1. AlCr$_{3}$VS$_{8}$ in R3m, #160, calculated at 600 K: r2SCAN lattice thermal conductivity 3.9 W/(m K), isotopically pure lattice thermal conductivity 3.9 W/(m K), lattice thermal conductivity in 100 nm grains 2.6 W/(m K), lattice thermal diffusivity 1.8 mm²/s, isochoric heat capacity 2.19 MJ/(m³ K), heat capacity weighted anharmonic linewidth percent of frequency 2.0